Computed values

r2SCAN + SOC run on KNaS2O7 (space group P-1) finished: valence-band spin splitting Δv = 0.00 meV, spin-splitting parameter α of the valence band = 0.00 eV Å, CB spin splitting = 0.00 meV, SOC-induced spin-splitting parameter α (conduction band) = 0.00 eV Å
r²SCAN run on La₂Ir₄AgGe₃ (space group P-4m2, tetragonal) finished: V/N = 19.1 Å³ per atom
r2SCAN with HSE06 band edges run on Ba4RhSbO8 (space group Cmmm), O vacancy, site 4j at 0 0.35 0.5, in the growth that favours it most finished: defect formation energy at mid-gap = 1.69 eV
r²SCAN run on MoCo₂Zn (space group Fm-3m, cubic) finished: Co magnetic moment = 1.15 Bohr magnetons, Zn magnetic moment = -0.04 Bohr magnetons
r²SCAN run on BaNp4O12 (space group C2/m) finished: calculated Eg^SOC = 0.00 eV
HSE06 + SOC run on Cu₂CdSnTe₃Se (space group Cm, monoclinic), n-type carriers finished: Seebeck coefficient at 300 K and a carrier concentration of 1e+18 cm⁻³ = -321 μV K⁻¹, Seebeck coefficient at 300 K and a carrier concentration of 1e+19 cm⁻³ = -142 μV K⁻¹, Seebeck coefficient at 300 K and a carrier concentration of 1e+20 cm⁻³ = -46 μV K⁻¹
r2SCAN+rVV10 run on C₂₆H₂₂N₆ (space group P-1, triclinic) finished: K/μ = 1.72, vl = 4.11 km s⁻¹, transverse sound velocity = 2.35 km s⁻¹, mean acoustic wave velocity = 2.61 km s⁻¹, ΘD = 375 K, theoretical minimum κL = 1.1 W m-1 K-1
rev-vdW-DF2 run on MgAl2PbO6 (space group P-3m1) finished: V/N = 11.6 Å³ per atom
LDA run on Co2NbSi2 (space group I4/mmm), +2.4% biaxial strain in the (100) plane finished: electronic density of states near the Fermi level (within about 0.2 eV) = 0.527 states/eV per atom, strain energy Es = 16.47 meV per atom, half-trace of the in-plane stress tensor (compression negative) = 8.612 GPa
r²SCAN run on Ca₃Au₂Sn (space group P4/mmm, tetragonal) finished: G-modulus = 26.2 GPa, Young's modulus E = 67.2 GPa, Poisson's ratio = 0.28, mass density = 7.03 g/cm^3, inverse volume compressibility = 51.7 GPa, elastic anisotropy index Aᵁ = 0.14
r2SCAN shifted to the HSE06 gap run on SrNiC₂ (space group Amm2, orthorhombic) finished: index of refraction for a-polarized light (589 nm) = 4.01, refractive index for 589 nm light polarised parallel to the b-axis = 4.81, RI at 589 nm (along c) = 4.99
r²SCAN run on CaPtAl₄ (space group Pmma, orthorhombic) finished: V/N = 18.7 Å³ per atom
HSE06 run on La₄Hf₃O₁₂ (space group R-3, rhombohedral) finished: mass density = 8.294 g/cm^3, average distance from each atom to its closest neighbor = 2.127 Å, unit-cell parameter a = 5.774 Å, unit-cell parameter c = 26.69 Å, mean separation ⟨d⟩ between hafnium and its 6 closest neighbors = 2.080 Å
PET-OMat-S (machine-learned potential) run on ScAgGaSn (space group Pmmm) finished: V/N = 19.9 Å³ per atom
r²SCAN run on Na₂BaTi₂Si₄O₁₄ (space group Ima2, orthorhombic) finished: spontaneous polarization = 24.6 μC cm⁻², upper bound on the polarization switching barrier = 19.0 meV per atom, polar double-well depth (upper bound) = 19.0 meV per atom, upper bound on the ideal switching field = 15.7 MV/cm, energy difference ΔE (non-polar reference minus polar structure) = 19.0 meV per atom
r2SCAN+rVV10 run on film of NbSb₂(001) [C2/m] on Mo₂C(111) [Pbcn] finished: work of interfacial separation = 3.51 J/m2, minimum interfacial distance = 2.26 Å, work function difference (NbSb₂ minus Mo₂C) = -0.40 eV